According to r2SCAN, CuNi12TaZn2(111) surface (I4/mmm, tetragonal) has a r2SCAN-calculated energy of nondissociative adsorption of N2 of -0.75 eV.
According to PBEsol+DMFT, AsBiFe2NSr2 (Cm, monoclinic) (SL with (m, n) = (1, 1)) (remark: not the ground state) has a maximum PM-phase persistent d-shell moment of 0.769 μ_B, a largest instantaneous d-electron local moment of 1.985 μ_B and an effective mass enhancement of 1.753.
According to r2SCAN, Cd4HgS2Se3 (R3m) has an effective mass of electrons of 0.07 m_0.
According to PBE0, Ag2Cu2Se4Ti (I-42m, tetragonal) has a C33 of 73.36 GPa, a C44 of 16.28 GPa, a Hill-averaged Poisson ratio of 0.322, a longitudinal sound velocity vl (polycrystalline) of 3.599 km/s, a transverse acoustic velocity vT in polycrystalline form of 1.843 km/s and a θD from elastic constants of 216.4 K.